Computed values

AgZnGaTe3 in #8 was studied in r2SCAN+rVV10, where its field gradient Vzz (Ag) equals 2.25 ×10²¹ V/m², its field gradient's asymmetry (Ag) equals 0.68, its field gradient Vzz (Zn) equals 1.34 ×10²¹ V/m², its field gradient's asymmetry (Zn) equals 0.73, its quadrupole coupling size (Zn) equals 3.95 MHz and its highest NQR line (Zn) equals 1.09 MHz.
A vacant Mo site in Ag6Mo10O33 in #2 (chemical potentials from equilibrium with the compound's decomposition products, position 2i, (x, y, z) = (0.18, -0.0, 0.68)) was studied in r2SCAN with HSE06 band edges (remark: further charges may be stable), where its formation energy with Fermi level in mid gap equals 4.21 eV.
body-centered cubic W (110) on Pr2O2S (0001) was studied in r2SCAN+rVV10 with HSE06 band edges (remark: this method failed a lab check: a barrier's change between two metals on one substrate; 4f levels left out), where its electron barrier equals 0.909 eV and its hole barrier equals 2.97 eV.
Within DD-RSH-CAM, La-site Mg in high-temperature lanthanum borate (remark: further charges may be stable) is found to have a transition level above valence band (0/-1) of 1.90 eV and a transition level below conduction band (0/-1) of 6.22 eV.
Ca10Sb4O3 in #139 was studied in r2SCAN meta-GGA, where its permittivity at 633 nm (ε1) equals 4.6 and its permittivity at 633 nm (ε2) equals 1.3.
Within DFT (PBEsol), Ti3Mg2 in #166 is found to have a density of states within about 0.2 eV of the Fermi level of 1.286 states/eV per atom, a spin polarisation near the Fermi level of -1.43 % and a largest spin moment on one atom of 0.765 μB.
delafossite CuRhO2 in #166 (elements: metals) was studied in r2SCAN meta-GGA, where its energy of the cheapest swap of two unlike atoms equals 1.61 eV.
Within HSE06 hybrid DFT, the Te 3d5/2 core level of Ga2TeS4 in #87 is found to have a binding energy from the valence band top of 569.88 eV.
Within r2SCAN+rVV10, a hexagonal YSi2 (11-20)/SmSI (0001) stack (remark: this method failed a lab check: work of separation) is found to have a work of separation of 0.32 J/m².
CaYAgSe2S in #63 was studied in r2SCAN meta-GGA (remark: has imaginary modes), where its most imaginary phonon frequency equals -10 cm-1, its highest phonon frequency equals 296 cm-1 and its highest longitudinal phonon frequency at gamma equals 289 cm-1.
Within HSE06 with spin–orbit coupling, Zr2Pd2InSb in #122 is found to have a undoped carriers of each sign (300 K) of 1.9e+14 per cm³, a undoped carriers of each sign (600 K) of 3.2e+17 per cm³ and a undoped carriers of each sign (900 K) of 5.1e+18 per cm³.
Within PET-MAD-S 1.6 (machine-learned potential), GaInAsSb in #156 (biaxially strained by -0.75% in the (11-20) plane) is found to have a lowest optical phonon at the zone centre (negative if imaginary) of 25.84 cm⁻¹.
Within PET-MAD-S 1.6 (machine-learned potential), Nb4PbGaC2 in P-6m2 (remark: without LO-TO splitting) is found to have a highest zone-center phonon of 576 cm⁻¹.
Within HISS, Rb5AuO2Te in #123 (remark: doubtful) is found to have a hole mass (harmonic mean over directions) of 2.069 m_e.
Within r2SCAN+rVV10 with HSE06 band edges, CdSnP2 (110) deposited on ZnSe (110) (remark: not checked against measurements) is found to have a valence offset (film less substrate) of 0.58 eV and a conduction offset (film less substrate) of -0.57 eV.
NbTe2 in Fmm2 was studied in r2SCAN+rVV10, where its width of hyperbolic range equals 0.04 eV and its mean interband ε2 from 800 to 2500 nm equals 7.5.